Calculated properties

Formula; Symmetry; Functional; Result
Rh₃Ti₂Zn; P4/mmm, #123; r2SCAN meta-GGA; "imaginary part of the interband dielectric function at 0.5 eV 61; imaginary part of the interband dielectric function at 0.75 eV 33; imaginary part of the interband dielectric function at 1 eV 26; imaginary part of the interband dielectric function at 1.25 eV 25; imaginary part of the interband dielectric function at 1.5 eV 22; imaginary part of the interband dielectric function at 2 eV 17"
Al₃Sc₃Si₂Zn; P6̄2m, #189; r2SCAN meta-GGA; "imaginary part of the interband dielectric function at 3 eV 18; imaginary part of the interband dielectric function at 5 eV 8.9"
As₂Ni₄Y; R3̄m, #166; r2SCAN meta-GGA; "imaginary part of the interband dielectric function at 0.5 eV 65; imaginary part of the interband dielectric function at 0.75 eV 50; imaginary part of the interband dielectric function at 1 eV 29; imaginary part of the interband dielectric function at 1.25 eV 22; imaginary part of the interband dielectric function at 1.5 eV 17; imaginary part of the interband dielectric function at 2 eV 14"
ThCr2Si2-type Co₂P₂Sr; -; r2SCAN meta-GGA; "imaginary part of the interband dielectric function at 3 eV 5.7; imaginary part of the interband dielectric function at 5 eV 8.0"
CuGaPd₂; P4/mmm, #123; r2SCAN meta-GGA; "imaginary part of the interband dielectric function at 0.5 eV 50; imaginary part of the interband dielectric function at 0.75 eV 74; imaginary part of the interband dielectric function at 1 eV 65; imaginary part of the interband dielectric function at 1.25 eV 38; imaginary part of the interband dielectric function at 1.5 eV 25; imaginary part of the interband dielectric function at 2 eV 19"
Pt₂ScSn; Pmmn, #59; r2SCAN meta-GGA; "imaginary part of the interband dielectric function at 0.5 eV 61; imaginary part of the interband dielectric function at 0.75 eV 40; imaginary part of the interband dielectric function at 1 eV 30; imaginary part of the interband dielectric function at 1.25 eV 26; imaginary part of the interband dielectric function at 1.5 eV 22; imaginary part of the interband dielectric function at 2 eV 17"
Au₂Si₂Yb; I4/mmm, #139; r2SCAN meta-GGA; "imaginary part of the interband dielectric function at 3 eV 15; imaginary part of the interband dielectric function at 5 eV 6.8"
Ca₂LaPtSr; P4/mmm, #123; r2SCAN meta-GGA; "imaginary part of the interband dielectric function at 0.5 eV 51; imaginary part of the interband dielectric function at 0.75 eV 33; imaginary part of the interband dielectric function at 1 eV 23; imaginary part of the interband dielectric function at 1.25 eV 21; imaginary part of the interband dielectric function at 1.5 eV 18; imaginary part of the interband dielectric function at 2 eV 9.8"
La2Ga3Ge4; Cmce; r2SCAN meta-GGA; "imaginary part of the interband dielectric function at 0.5 eV 46; imaginary part of the interband dielectric function at 0.75 eV 58; imaginary part of the interband dielectric function at 1 eV 62; imaginary part of the interband dielectric function at 1.25 eV 55; imaginary part of the interband dielectric function at 1.5 eV 46; imaginary part of the interband dielectric function at 2 eV 33"
AgAu5Si; P4/mmm; r2SCAN meta-GGA; "imaginary part of the interband dielectric function at 3 eV 6.8; imaginary part of the interband dielectric function at 5 eV 4.6"
YNiGa2Al4; P4/mmm; r2SCAN meta-GGA; "imaginary part of the interband dielectric function at 0.5 eV 38; imaginary part of the interband dielectric function at 0.75 eV 39; imaginary part of the interband dielectric function at 1 eV 36; imaginary part of the interband dielectric function at 1.25 eV 28; imaginary part of the interband dielectric function at 1.5 eV 24; imaginary part of the interband dielectric function at 2 eV 22"
La6NiRuIn2; R-3; r2SCAN meta-GGA; "imaginary part of the interband dielectric function at 3 eV 12; imaginary part of the interband dielectric function at 5 eV 7.4"